Calculated properties

| formula | space group | method | remark | result |
|---|---|---|---|---|
| λ-Fe₂W | - | SevenNet-l3i5 (machine-learned potential) | - | volume of the unit cell (Z = 4) 146.5 Å³ |
| MoFe2Al | Fm-3m | PBEsol | not the ground state | volume of the unit cell 193.3 Å³; number of atoms in the cell 16 |